Calculated properties

Calculations on AuB in P4/nmm with HSE06 yield a calculated band gap of 0.00 eV.
With HSE06, we obtain for NdSmO₂Se in P3m1 (remark: 4f levels left out) a calculated band gap of 3.13 eV.
With HSE06, we obtain for YWB₄ in Pbam a calculated band gap of 0.42 eV.
Calculations on karrooite (magnesium dititanate) in Cmcm (r2SCAN-optimized structure) with HSE06 yield a calculated band gap of 4.48 eV. As measured, it has a band gap of 3.6 eV (298 K).